DFT results

When Ti₆RuTe₂ in P6̄2m, #189 is calculated with mBEEF, the cell volume is 157.2 Å³, the number of atoms in the cell is 9 and the volume per atom is 17.47 Å³.
When Au3TeO3F3 in R3 is calculated with r2SCAN-L, the cell volume (hexagonal axes) is 489.8 Å³ and the number of formula units Z is 3.
When Pt₇Ga in Fm3̄m, #225 is calculated with DFT-r2SCAN, the cell volume (Z = 4) is 484.5 Å³.
We ran DFT-r2SCAN on ilmenite-type ZnSnO3 in R-3 and found that its cell volume (hexagonal axes, 30 atoms) is 341.9 Å³.